| Compound | Symmetry | Theory | Result |
|---|---|---|---|
| VF3 | R-3c | DFT-PBE | volume of the unit cell (hexagonal axes) 325.4 Å³; number of formula units Z 6 |
| TaIr5 | Cmmm | PET-OMat-S (machine-learned potential) | volume of the unit cell 179.7 Å³; number of atoms in the cell 12 |